Simulation summary

compound & symmetry & method & result \\
\hline
1T-zirconium(IV) sulfide & - & DFT (PBE) & cell volume (3 atoms) 79.47 Å³ \\
As2 In5 N2 P1 & Cm & DFT (PBEsol) & unit cell volume (Z = 2) 433.8 Å³ \\
Al1 Cu2 In1 S4 & C2 & r2SCAN meta-GGA & cell volume 315.6 Å³; number of atoms in the cell 16; volume per atom 19.72 Å³ \\
Ge1 O88 Sr7 Ta32 & P312 & r2SCAN meta-GGA & volume of the conventional unit cell 1674 Å³; number of formula units Z 1; volume per atom 13.08 Å³ \\
Nb1 S8 V1 W1 & Cm & PET-MAD-S 1.6 (machine-learned potential) & unit cell volume 627.5 Å³; number of formula units Z 2 \\
Ca1 O5 Sr4 & I4/m & HSE06 hybrid DFT & unit cell volume 329.2 Å³; number of formula units Z 2 \\
silver orthovanadate (Ag3VO4) & P-43n & r2SCAN meta-GGA & volume of the unit cell (16 atoms) 227.0 Å³ \\
Mn1 Pd4 Sc1 & F-43m & r2SCAN meta-GGA & unit cell volume (Z = 4) 402.1 Å³ \\